Calculated properties

When TlLa2ScO6 in P21/c is calculated with r2SCAN, the electrons per atom (filled shells, Tl 6s) is 0.7, the band centre from the valence band top (filled shells, Tl 6s) is -5.46 eV, the electrons per atom (filled shells, Tl 6p) is 0.7, the band centre from the valence band top (filled shells, Tl 6p) is -2.81 eV, the electrons per atom (filled shells, La 5d) is 1.2 and the band centre from the valence band top (filled shells, La 5d) is -2.24 eV.
We ran r²SCAN+rVV10 on Co1 Mn1 Ni1 S3 in P21/m and found that its electrons per atom (filled shells, Ni 3d) is 8.7, its band centre from the Fermi level (filled shells, Ni 3d) is -2.37 eV, its electrons per atom (filled shells, Co 3d) is 7.6, its band centre from the Fermi level (filled shells, Co 3d) is -2.65 eV, its electrons per atom (filled shells, Mn 3d) is 5.5 and its band centre from the Fermi level (filled shells, Mn 3d) is -3.22 eV.